Computed values

According to GGA-PBEsol, In2NSb in P3m1 (on the lattice of In2NAs) has an electronic DOS in a window of about ±0.4 eV centered on the Fermi energy of 0.306 states/eV per atom.